Computed values

Na2Li2CaP2 [R-3m] (-2.4% uniaxial strain along [1-100]) was studied in GGA-PBEsol, where its wavenumber of the lowest-lying optical phonon at the Brillouin zone centre (negative if imaginary) equals 132.4 cm-1.
La2Zr2O7 [C2/m, No. 12] was studied in r²SCAN, where its Fröhlich polaron constant α of conduction electrons equals 2.08, its stabilisation energy of the electron polaron equals 146 meV, its polaronic electron mass equals 0.82 m_e, its hole Fröhlich coupling constant equals 4.02 and its E_b (hole polaron) equals 292 meV.
LaScSi [I4/mmm, No. 139] was studied in r²SCAN, where its average self-force constant of La equals 82 N/m, its average self-force constant of Sc equals 81 N/m and its average self-force constant of Si equals 83 N/m.
beta-RuP4 [P-1] (on the r2SCAN structure) was studied in HISS, where its calculated VBM–CBM gap equals 2.40 eV. Experiment gives RuP4 (P-1) a band gap of 0.64 eV (h, triclinic, powder, 400 to 550 K, thermal gap, twice the resistivity activation energy, resistivity vs temperature).
BaAs2 [C2/c] was studied in HSE, where its formation energy from the elements equals -0.84 eV atom⁻¹.
K3MnO3 [P2_1/c, No. 14] was studied in HSE, where its calculated minimum vertical gap between the valence and conduction bands equals 3.14 eV.
Ta5Nb4Au2 [P-1, No. 2] was studied in r²SCAN, where its DOS(E_F) (with SOC) equals 0.88 per eV per atom.
Within r²SCAN, YCo3C [Pm-3m, No. 221] is found to have a site-averaged Co spin moment (incl. induced contributions) of 1.21 Bohr magnetons.
Nb2In [I4/mmm, No. 139] was studied in HSE, where its calculated VBM–CBM gap equals 0.00 eV.
Within r²SCAN, FeCoPtAu5 [Pmm2] is found to have an electronic density of states near the Fermi level (within about 0.2 eV) of 0.490 states/eV per atom, a spin polarization P close to the Fermi level of -50.49 % and a maximum atom-resolved spin moment of 3.229 Bohr magnetons.
C14H34B18CoOS4 [P1, No. 1] was studied in r2SCAN+rVV10 shifted to the HSE06 gap, where its calculated absorption threshold measured from the band-gap energy equals 1.93 eV, its direct absorption edge (α = 10 μm⁻¹) equals 2.79 eV, its α_dir(589 nm) equals 0.00 per μm and its photovoltaic efficiency limit of a 0.5 μm film from direct optical transitions equals 1.7 %.
Within r2SCAN+rVV10 with HSE06 band edges, the point defect Se_{S} in P2S7 [P2_1/c, No. 14] (crystallographic site 4e at (0.03, 0.65, 0.82), synthesis conditions most favoring the defect) (remark: further charges may be stable) is found to have a formation energy for E_F in the middle of the band gap of 0.16 eV.
Ba2InTeO6 [Fm-3m] was studied in r²SCAN (remark: metallic, and in good metals electrons carry most of the heat), where its B/G equals 1.77, its longitudinal speed of sound equals 5.93 km/s, its transverse sound velocity equals 3.36 km/s, its Debye velocity equals 3.74 km/s, its Debye temperature (Θ_D) equals 453 K and its κ_L,min equals 1.2 W/mK.
Within GGA-PBEsol, Nb2MoO8 [Cmm2] (at 7.5 GPa) is found to have an electron band mass of 1.15 m_e.
Within r2SCAN+rVV10, a film of cubic Ho2O3(110) on eulytite-type Bi4Ge3O12(110) is found to have a work per unit area to separate the interface into two free surfaces of 1.77 J/m2, a shortest film–substrate distance of 1.81 angstrom and an interface dipole Δ of -0.918 eV.
The point defect Rb_{i} in Rb2Pd3Se4 [Fddd, No. 70] (in the growth limit that most favours this defect) was studied in r2SCAN+rVV10 with HSE06 band edges (remark: further charges may be stable), where its formation energy E_f of the defect with charge +1 for a Fermi level at the top of the valence band equals 1.62 eV.
Within HSE, the YFePdSi2(100) surface [I-4m2, No. 119] (9.9 Å thick film) is found to have a calculated VBM–CBM gap of 0.00 eV.
Within r²SCAN, 119Sn Mössbauer spectroscopy of MnNi12Sn3 [P4/mmm, No. 123] is found to have a ⟨δ⟩ relative to CaSnO3 or SnO2 of 1.39 mm/s.
Within r2SCAN+U+rVV10, WSe6ICl6 [P-1] is found to have a stiffness coefficient c24 of 1.5 GPa, a stiffness coefficient c25 of 1.7 GPa, a stiffness coefficient c26 of 3.0 GPa, a stiffness coefficient c34 of 1.1 GPa, a stiffness coefficient c35 of -1.8 GPa and a stiffness coefficient c36 of 1.9 GPa.
Within r2SCAN+rVV10, Ca8Bi3Sb3 [C2, No. 5] is found to have an average Bader charge of Ca of 1.37 e, an average Bader charge of Bi of -1.75 e and an average Bader charge of Sb of -1.91 e.
PtSnS [Pca2_1, No. 29] was studied in r²SCAN, where its B/G equals 1.87, its longitudinal speed of sound equals 4.69 km/s, its transverse sound velocity equals 2.62 km/s, its Debye velocity equals 2.92 km/s, its Debye temperature (Θ_D) equals 323 K and its κ_L,min equals 0.76 W/mK.
Within r²SCAN, Eu2GeRuO8 [P1, No. 1] is found to have a valence-band effective DOS at 300 K of 4.3e+20 cm^-3, a ΔE to next VB (same spin) of 0.07 eV and a depth of the opposite-spin valence-band top below the VBM of 0.73 eV.
a film of trigonal SiO2(10-10) on 4H SiC(11-20) was studied in r2SCAN+rVV10, where its shortest film–substrate distance equals 1.65 angstrom.
TaMnNi5Rh [Pmmm] (+1.6% uniaxial strain along [010]) was studied in GGA-PBEsol, where its cell volume per atom equals 11.9 A^3/atom.
LaTiTaO6 [P-31m, No. 162] was studied in r²SCAN, where its calculated VBM–CBM gap equals 3.73 eV.
SmCuPb [P63mc] was studied in r²SCAN, where its L* (CIELAB colour) equals 79, its CIELAB a* equals 0.00, its CIELAB b* (+ yellow, − blue) equals 8 and its C* (CIELAB color) equals 8.
amorphous Ge35Te28As24Se13 was studied in r2SCAN+rVV10 (remark: a learned potential made the glass), where its density equals 5.095 g/cc, its Young's modulus equals 27.865 GPa, its ⟨CN⟩ equals 2.930, its bond length averaged over all bonds equals 2.544 angstrom and its per-atom formation energy equals 0.024 eV atom⁻¹.
Within GW (G0W0 from r2SCAN), normal spinel MgAl2O4 is found to have a calculated VBM–CBM gap of 8.80 eV.
Within r2SCAN+rVV10, MnPSe3 [R-3, No. 148] is found to have a layer thickness z_max − z_min from atomic coordinates of 3.40 angstrom, a single-layer strain on separation from the parent crystal of 0.0 %, a d_interlayer (bulk) of 6.69 angstrom and a shortest interatomic distance between layers of 3.91 angstrom.
Within r²SCAN, VCrRhPt [I-4m2, No. 119] is found to have an average Bader charge of V of 1.16 e, an average Bader charge of Cr of 0.83 e, an average Bader charge of Rh of -0.73 e and an average Bader charge of Pt of -1.26 e.
The (100) surface of SrCuTeF [P4/nmm] (ending in SrCuTeF over SrCuTeF, from the bulk band edges) was studied in r²SCAN, where its surface IP equals 3.46 eV.
NaScBi2O6 [R3, No. 146] ((0001)-plane biaxial strain: +1.5%) was studied in r2SCAN+D3(BJ), where its wavenumber of the lowest-lying optical phonon at the Brillouin zone centre (negative if imaginary) equals 111.2 cm-1.